DFT results

In6WO12 (R-3), interstitial H | r2SCAN with HSE06 band edges (remark: further charges may be stable) | unpaired-electron count n_unp at a net charge of +1: 0.00 | unpaired-electron count n_unp at a net charge of 0: 1
scandium trialuminide (100) covered by terbium monotelluride (100) | r2SCAN+rVV10 | interface separation energy: 1.21 J/m2 | shortest film–substrate distance: 2.92 Å | contact potential difference: -1.05 eV
GeS2 (Fdd2), (010)-oriented surface, t_film = 9.4 Å | PBEsol | computed bandgap energy: 1.61 eV; vs observed: bulk GeS2 (amorphous): optical gap 3.07 eV (298 K, Tauc gap)
Ba4SrGa5Sn (P-6m2) | r²SCAN | DOS at EF: 0.29 per eV per atom
BaGe4O9 (P321), Ge vacancy (VGe), Wyckoff position 6g (0.15, 0.66, 0.59) | r2SCAN with HSE06 band edges (remark: The perfect crystal gains by a distortion that a defect or a carrier set off in another calculation, so it is probably unstable at 0 K, and these numbers are for the undistorted form) | unpaired-electron count n_unp at a net charge of +3: 1 | unpaired-electron count n_unp at a net charge of +2: 0.00 | unpaired-electron count n_unp at a net charge of +1: 1 | unpaired-electron count n_unp at a net charge of 0: 0.00 | unpaired-electron count n_unp at a net charge of -1: 1
Cu2VZn (P4/m) | r²SCAN | V/N: 12.6 A^3/atom
CaScTaIr2 (I-4m2) | r²SCAN | unscreened free-electron (Drude) plasma energy: 2.97 eV | minimum unscreened plasma energy over polarizations: 2.73 eV | lowest-energy plasmon: 11.37 eV | solar absorptance αs (opaque): 50 % | daylight transmittance of a 10 nm film: 31 % | hyperbolic bandwidth: 0.00 eV
LiO7P2Ti (P21) | r²SCAN | a: 4.912 Å | lattice parameter b: 8.208 Å | unit cell dimension c: 7.003 Å
Ag2BiGaS4 (Pmn21) | r²SCAN | r2SCAN Eg w/o SOC: 1.38 eV
amorphous Zr78Ni22 (at.%) | r²SCAN (remark: a learned potential made the glass; not converged) | thermopower S at room temperature: 0.0 μV/K
R-3m SrSn2As2(0001) on Pnnm CaCl2(010) | r2SCAN+rVV10 with HSE06 band edges (remark: this method failed a lab check: a barrier's change between two metals on one substrate) | Schottky barrier height for electrons: 2.27 eV | Schottky barrier height for holes: 4.78 eV
BaTiO3/Ba0.5Ca0.5Zr0.75Ti0.25O3 on Ba0.5Ca0.5Zr0.75Ti0.25O3(001) | a dielectric-dependent hybrid + SOC (remark: this method failed a lab check: barrier for electrons) | conduction band discontinuity ΔEc (positive if higher in the second layer): 0.741 eV
Am2I6Tl (P-31m) | r2SCAN+rVV10 | total magnetic moment per atom: 1.44 μB per atom
Bi3LaRh2 (Pmc21) | r²SCAN | V/N: 24.3 A^3/atom
Al2GaInN4 (P-42m), at p = 10 GPa | HSE06 | computed Eg (direct): 3.454 eV
TaNiPt2 (Pmmn) | r²SCAN | N(EF) with SOC: 0.49 per eV per atom | cohesive energy with SOC: 6.29 eV atom⁻¹
YNi2In (P63/mmc), (10-10) surface, 7.5 Å film | PBEsol | density of states within about 0.2 eV of the Fermi energy: 0.709 states/eV per atom
Ge7Pb2Si3 (P3m1) | PBEsol | minimum optical phonon frequency ω_min at the Γ point (imaginary modes negative): 24.69 cm-1
NaNbO2 (P-6m2) | HSE06 | computed direct gap Eg^dir: 2.40 eV | computed SOC-corrected band gap: 2.12 eV
BiK3O9Ta2 (P-3m1), (0001) biaxial strain, ε = +1.5% | HSE06 | minimum optical phonon frequency ω_min at the Γ point (imaginary modes negative): 117.3 cm-1
Mg3RhSc4 (P4/mmm) | SevenNet-l3i5 (machine-learned potential) | C44: 15.13 GPa | Poisson's ratio from the Hill-averaged bulk and shear moduli: 0.392 | longitudinal wave speed cL in a polycrystal: 4.392 km s⁻¹ | polycrystalline transverse sound velocity: 1.853 km s⁻¹ | Debye temperature ΘD from the average sound velocity: 223.1 K
Au2Ga/β-Ga2O3 (100) Schottky junction | r²SCAN | interface energy E_int: 1.10 J/m2
Ba2YInTe5 (Cmc21), (100) surface, ending in half a plane of Ba2YInTe5 over Ba2YInTe5 | r2SCAN+rVV10 | displacement of surface barium atoms away from the middle of the slab: -0.18 Å | displacement of surface yttrium atoms away from the middle of the slab: -0.56 Å | displacement of surface indium atoms away from the middle of the slab: -0.31 Å
FHKRb (R3m) | r²SCAN | ab-plane hole mass: 3.7 mₑ
V4P2N (Pbam) | r²SCAN | bulk modulus B: 204 GPa
La4CeGd4Cu4ZrTi2O24 (P-1) | a learned potential, harmonic, on a structure that the potential relaxed and DFT didn't | MLIP-predicted lowest ω_opt(Γ) (< 0 if imaginary): -172 cm-1 | highest zone-centre mode wavenumber from an ML force field neglecting LO/TO splitting: 795 cm-1 | lowest phonon frequency at cell-doubling wavevectors from a machine-learning potential (negative if imaginary): -172 cm-1 | largest imaginary phonon frequency from a machine-learning potential (given as negative, 0 if none): -172 cm-1 | phonon ω_max (MLIP): 809 cm-1
Ba2WO5 (Pnma), electrons | HSE06 + SOC | maximum power factor divided by relaxation time at room temperature: 17 ×10¹⁰ W/(m K² s) | maximum power factor divided by relaxation time at 600 K: 25 ×10¹⁰ W/(m K² s) | maximum power factor divided by relaxation time at 900 K: 28 ×10¹⁰ W/(m K² s)
AlCu2GaY (P4/nmm) | r²SCAN | unscreened free-electron (Drude) plasma energy: 5.99 eV | lowest-energy plasmon: 14.26 eV | plasmonic figure of merit −ε′/ε″ at 633 nm: 1.0 | solar absorptance αs (opaque): 34 % | daylight transmittance of a 10 nm film: 45 % | hyperbolic bandwidth: 0.00 eV
Mn2NbTe3 (P21/m) | r2SCAN+rVV10 | 3d orbital population per Mn atom (occupied states): 5.6 | manganese 3d band centre (filled states only, valence band top at zero): -3.34 eV | 4d orbital population per Nb atom (occupied states): 4.3 | niobium 4d band centre (filled states only, valence band top at zero): -2.47 eV | 5s orbital population per Te atom (occupied states): 1.8 | tellurium 5s band centre (filled states only, valence band top at zero): -11.76 eV
La2CuGaSe5 (Cmc21), Cu vacancy, in the growth that favours it most | r2SCAN+rVV10 with HSE06 band edges | formation energy in the +1 charge state with the Fermi level at the valence band maximum: 1.09 eV | formation energy in the 0 charge state with the Fermi level at the valence band maximum: 0.84 eV | formation energy in the -1 charge state with the Fermi level at the valence band maximum: 0.87 eV
SSe3Sr4 (P4/mmm), S vacancy (VS), in the growth limit that most favours this defect | r2SCAN+rVV10 with HSE06 band edges (remark: further charges may be stable) | defect formation energy at mid-gap: -0.67 eV
LuOsSi3 (I4mm) | MACE-MPA-0 (machine-learned potential) | ΔHf: -0.53 eV atom⁻¹